Computed values

According to PET-MAD-S 1.6+D3(BJ) (machine-learned potential), ZnSe [R3m, #160] has a unit cell volume (hexagonal axes, 18 atoms) of 402.8 Å³. According to r²SCAN+rVV10, MgNi<sub>2</sub>Sn [Fm-3m, #225] has a unit cell volume of 225.6 Å³, a number of formula units Z of 4 and a volume per atom of 14.10 Å³. At the r2SCAN level, CuTa<sub>2</sub>Sb<sub>3</sub> [P-4m2, #115] shows a unit cell volume (Z = 1) of 118.0 Å³ and a volume per atom of 19.67 Å³. At the PBEsol level, SrTa2O6 [P4/mmm] shows a unit cell volume (9 atoms) of 123.2 Å³. According to r2SCAN, anduoite (RuAs<sub>2</sub>) has a unit cell volume (6 atoms) of 101.2 Å³ and a volume per atom of 16.86 Å³. At the MACE-MPA-0 (machine-learned potential) level, LaScAs<sub>2</sub>Te<sub>2</sub> [Pmn2<sub>1</sub>, #31] shows a unit cell volume (Z = 2) of 310.6 Å³ and a volume per atom of 25.88 Å³. According to r²SCAN+rVV10, Sn<sub>2</sub>TeS<sub>6</sub> [P-31m, #162] has a unit cell volume of 214.2 Å³, a number of formula units Z of 1 and a volume per atom of 23.80 Å³. At the r2SCAN level, AgAlS<sub>2</sub> [P6<sub>3</sub>/mmc, #194] shows a unit cell volume of 157.2 Å³ and a number of atoms in the cell of 8.